Calculated properties

Task: estimate the r²SCAN result for K2BeO2 (potassium beryllium oxide) in P21/c, monoclinic.
Answer: number of electrons in occupied 3p states per K atom 5.9, centre of gravity of the occupied K 3p states with respect to the top of the valence band -12.81 eV, number of electrons in occupied 2p states per O atom 5.2 and centre of gravity of the occupied O 2p states with respect to the top of the valence band -1.53 eV